DFT results

At the GW (G0W0 from r2SCAN) level, beta-gallium nitride shows a calculated least direct gap of 3.32 eV, a quasiparticle weight at valence top of 0.79, a quasiparticle weight at conduction bottom of 0.82, a calculated band gap with spin-orbit coupling of 3.32 eV and a calculated least direct gap with spin-orbit coupling of 3.32 eV. Experiment gives GaN (F-43m) a band gap of 3.3 eV (zincblende, 0 K, direct) and a band gap of 3.23 eV (zincblende, 298 K). According to HSE06 hybrid DFT, orthorhombic MgCoSnO4 [Imma, orthorhombic] has a calculated least direct gap of 2.88 eV and a calculated band gap with spin-orbit coupling of 2.88 eV. At the HSE06 hybrid DFT level, hexagonal Y2AgAuSe4 [P-6m2, hexagonal] shows a calculated least direct gap of 2.37 eV, a calculated band gap with spin-orbit coupling of 2.13 eV and a calculated least direct gap with spin-orbit coupling of 2.17 eV. At the HSE06 hybrid DFT level, tetragonal LiAg2AsO4 [I-4, tetragonal] shows a calculated least direct gap of 2.65 eV and a calculated band gap with spin-orbit coupling of 2.29 eV. At the r2SCAN+U level, monoclinic Fe2P3O10 [P2_1/m, monoclinic] shows a calculated least direct gap of 0.49 eV. According to HSE06 hybrid DFT, monoclinic CuAl2PN4 [Pc, monoclinic] has a calculated least direct gap of 3.86 eV. At the HSE06 hybrid DFT level, monoclinic BaTeSe [Cc, monoclinic] shows a calculated least direct gap of 1.33 eV and a calculated band gap with spin-orbit coupling of 1.15 eV. According to HSE06 hybrid DFT, tetragonal GeSi2P4 [P-42m, tetragonal] has a calculated least direct gap of 0.40 eV, a calculated band gap with spin-orbit coupling of 0.40 eV and a calculated least direct gap with spin-orbit coupling of 0.40 eV. According to HSE06 hybrid DFT, Li5MnOF5 [P-6m2] has a calculated least direct gap of 3.83 eV. At the r2SCAN+U level, Rb2KCeCl6 [P21/c] shows a calculated least direct gap of 2.18 eV. According to HSE06 hybrid DFT, tetragonal TlGd(PO4)2 [I-4m2, tetragonal] has a calculated least direct gap of 3.43 eV and a calculated band gap with spin-orbit coupling of 3.45 eV. According to HSE06 hybrid DFT, triclinic AuCl2 (gold(I,III) chloride) [P-1, triclinic] has a calculated least direct gap of 1.81 eV, a calculated band gap with spin-orbit coupling of 1.39 eV and a calculated least direct gap with spin-orbit coupling of 1.77 eV.